Crystal	Symmetry	Method	Log moment slope with log volume	Hydrostatic bulk modulus [GPa]
MnAu7	Fm-3m	r2SCAN	0.24	145
Mg2MnB6	Pbam	r2SCAN	1.42	173